triclinic C10H12O3 (P-1, triclinic) by r²SCAN+rVV10 shifted to the HSE06 gap => refractive index at 589 nm (at 38° from c) 1.51, refractive index at 589 nm (at 44° from b) 1.81, refractive index at 589 nm (at 50° from a) 1.84
monoclinic gold(III) phosphate (AuPO4) (C2/c, monoclinic) by r²SCAN shifted to the HSE06 gap => refractive index at 589 nm (along b) 1.86, refractive index at 589 nm (at 45° from a) 1.99, refractive index at 589 nm (at 37° from c) 2.13
rhombohedral Cr1 K1 S1 Se1 (R3m, rhombohedral) by r²SCAN shifted to the HSE06 gap => refractive index at 589 nm (across c) 3.01, refractive index at 589 nm (along c) 2.58
monoclinic Br8 In2 Pa1 Tl1 (P2/m, monoclinic) by r²SCAN+rVV10 shifted to the HSE06 gap => refractive index at 589 nm (at 25° from c) 1.83, refractive index at 589 nm (along b) 2.08, refractive index at 589 nm (at 22° from a) 2.23
monoclinic Ag1 Br4 Li1 (C2/c, monoclinic) by r²SCAN+rVV10 shifted to the HSE06 gap => refractive index at 589 nm (at 6° from a) 1.92, refractive index at 589 nm (along b) 3.01, refractive index at 589 nm (nearly perpendicular to the ab plane) 1.60
trigonal Gd1 Ge1 O6 Sb1 (P312, trigonal) by r²SCAN shifted to the HSE06 gap => refractive index at 589 nm (across c) 1.92, refractive index at 589 nm (along c) 1.88
Ba2SrSi6O12N2 (P-3) by r²SCAN shifted to the HSE06 gap => refractive index at 589 nm (across c) 1.70, refractive index at 589 nm (along c) 1.71
orthorhombic zinc metastannate (ZnSnO3) (Pnma, orthorhombic) by r²SCAN shifted to the HSE06 gap => refractive index at 589 nm (along a) 2.07, refractive index at 589 nm (along b) 2.05, refractive index at 589 nm (along c) 2.05
monoclinic C4H7BF2N2O2 (P21/c, monoclinic) by r²SCAN+rVV10 shifted to the HSE06 gap => refractive index at 589 nm (along b) 1.49, refractive index at 589 nm (at 3° from a) 1.56, refractive index at 589 nm (nearly perpendicular to the ab plane) 1.92
monoclinic Ba2 In1 La1 Te4 (P2/m, monoclinic) by r²SCAN+rVV10 shifted to the HSE06 gap => refractive index at 589 nm (at 4° from a) 3.07, refractive index at 589 nm (along b) 3.18, refractive index at 589 nm (nearly perpendicular to the ab plane) 3.29
monoclinic At1 Bi1 S1 (P21/m, monoclinic) by r²SCAN shifted to the HSE06 gap + SOC => refractive index at 589 nm (at 17° from a) 3.47, refractive index at 589 nm (along b) 3.61, refractive index at 589 nm (at 22° from c) 3.61
trigonal Bi2 Ca2 Se5 (P-3m1, trigonal) by r²SCAN+rVV10 shifted to the HSE06 gap => refractive index at 589 nm (across c) 3.85, refractive index at 589 nm (along c) 3.46